Simulation summary

Within DD-r2SCANH with spin-orbit coupling, SrCdZnP2 (space group P21/m, #11) is found to have an excess of the least direct gap over the band gap by DD-r2SCANH of 0.00 eV. Cs3Er2Sb3 (space group Cmcm, #63) was studied in DD-r2SCANH (remark: 4f levels left out), where its excess of the least direct gap over the band gap by DD-r2SCANH equals 0.07 eV.